Task: estimate the DFT (PBEsol) result for Ta4IrRuAl6 [P-3m1].
Answer: unit cell volume 182.0 Å³ and number of atoms in the cell 12

Q: What does r2SCAN meta-GGA give for Ga5Ge2Bi [P1]?
A: The unit cell volume is 190.7 Å³ and the number of formula units Z is 1.

Q: What does DFT-LDA give for Ga2NAs [R3m]?
A: The cell volume V (hexagonal axes, 12 atoms) is 196.3 Å³ and the volume per atom is 16.36 Å³.

Task: estimate the DFT (PBEsol) result for Hg2PoTe [P4/mmm].
Answer: unit cell volume (Z = 1) 112.6 Å³

Task: estimate the r2SCAN-L result for Mg4Ta6Mo6Zn2C9 [C2/m].
Answer: unit cell volume (Z = 2) 734.4 Å³ and volume per atom 13.60 Å³

Q: What does r2SCAN meta-GGA give for MgGa [Cmcm]?
A: The cell volume is 157.1 Å³, the number of atoms in the cell is 8 and the volume per atom is 19.64 Å³.

Q: What does vdW-DF3-opt2 give for Bi2CdZnO6 [R3]?
A: The volume of the unit cell (hexagonal axes, 30 atoms) is 415.2 Å³.

Task: estimate the SevenNet-0 (machine-learned potential) result for CaMgGe [F-43m].
Answer: conventional cell volume (12 atoms) 314.0 Å³

Q: What does r2SCAN+rVV10 give for HfSe2 [P6_3/mmc]?
A: The unit cell volume (6 atoms) is 151.7 Å³.

Q: What does r2SCAN meta-GGA give for Cs2Zn3N2S [C2/c]?
A: The unit cell volume is 762.6 Å³ and the number of formula units Z is 4.

Q: What does r2SCAN+rVV10 give for Sr4TiN4 [P-1]?
A: The conventional cell volume is 327.1 Å³ and the number of formula units Z is 2.

Q: What does r2SCAN meta-GGA give for EuOsSi [P4/nmm]?
A: The volume of the conventional unit cell is 126.0 Å³, the number of formula units Z is 2 and the volume per atom is 21.00 Å³.

Q: What does DFT (PBEsol) give for TaNbC2 [P-6]?
A: The cell volume V (12 atoms) is 143.1 Å³.

Q: What does WC give for B2 TiNi [Pm-3m]?
A: The unit cell volume (Z = 1) is 26.02 Å³.

Q: What does DFT (PBEsol) give for Y2IrNi [Amm2]?
A: The cell volume (8 atoms) is 161.6 Å³.

Task: estimate the LC-ωPBE result for Gd2O3 [P6_3/mmc].
Answer: volume of the unit cell (Z = 2) 160.0 Å³

Task: estimate the DFT-LDA result for Sr2Cu3O4Cl2 [I4/mmm].
Answer: unit-cell volume (22 atoms) 352.9 Å³

Q: What does r2SCAN meta-GGA give for ZrCu7In5 [Imm2]?
A: The conventional cell volume is 419.6 Å³, the number of formula units Z is 2 and the volume per atom is 16.14 Å³.

Q: What does DFT (PBEsol) give for LaNi2Ga2 [I4/mmm]?
A: The volume of the unit cell is 171.3 Å³ and the number of atoms in the cell is 10.

Task: estimate the r2SCAN+rVV10 result for C15H11Cl2NO2 [P-1].
Answer: cell volume V (62 atoms) 652.2 Å³

Q: What does r2SCAN+D3(BJ)-ATM give for V2Cu2C [R-3m]?
A: The conventional cell volume (hexagonal axes) is 170.7 Å³, the number of atoms in the cell is 15 and the volume per atom is 11.38 Å³.

Q: What does r2SCAN+rVV10 give for Fr4SnBi2Te [Cm]?
A: The unit cell volume is 933.8 Å³, the number of atoms in the cell is 16 and the volume per atom is 58.36 Å³.

Task: estimate the DFT (PBE) result for KLiBi2O6 [R32].
Answer: volume of the unit cell (hexagonal axes) 440.6 Å³, number of formula units Z 3 and volume per atom 14.69 Å³

Task: estimate the CHGNet 0.3.0 (machine-learned potential) result for AlB2-type MgB2 [P6/mmm].
Answer: unit cell volume 28.83 Å³ and number of formula units Z 1